[a learned potential, harmonic, on a structure that the potential relaxed and DFT didn't] NaAlF4 [P2_1/m]: zero-point vibrational energy (ZPVE) from a machine-learning interatomic potential = 61.7 meV/atom, harmonic lattice entropy at 298 K from ML force field phonons = 126.0 J/(mol K)